| crystal | space group | case | functional | r2SCAN+U Boltzmann-transport lattice thermal conductivity κ<sub>l</sub> along the highest-κ direction at room temperature [W m-1 K-1] | r2SCAN+U BTE mean phonon thermal conductivity at room temperature neglecting phonon-isotope scattering [W m-1 K-1] | 4-phonon to total scattering rate ratio τ<sub>4ph</sub>⁻¹/τ<sub>tot</sub>⁻¹ for heat-carrying modes (phonon BTE, r2SCAN+U, 300 K) [%] | thermal-conductivity-weighted median phonon mean free path Λ<sub>50</sub> at room temperature (Boltzmann transport, r2SCAN with Hubbard U) [nm] | lattice thermal conductivity along the a axis at room temperature from the Boltzmann transport equation with r2SCAN+U [W m-1 K-1] | lattice thermal conductivity along the b axis at room temperature (BTE, r2SCAN+U) [W m-1 K-1] |
|---|---|---|---|---|---|---|---|---|---|
| VCeO<sub>4</sub>F | Pnma | temperature: 300 | r2SCAN+U | 1.84 | 1.67 | 23.4 | 5.6 | 1.84 | 1.38 |